Formula  Space group  Method  rms displacement u_rms of Gd along [100] at T = 298 K [Å]  Root-mean-square displacement of gadolinium atoms along b at 298 K [Å]  Square root of the c-axis mean-square displacement (MSD) of Gd at 298 K [Å]  rms displacement u_rms of V along [100] at T = 298 K [Å]  Root-mean-square displacement of vanadium atoms along b at 298 K [Å]  Square root of the c-axis mean-square displacement (MSD) of V at 298 K [Å]
gadolinium vanadium oxide Gd5V2O12  C2  r2SCAN+U  0.062  0.065  0.065  0.059  0.064  0.074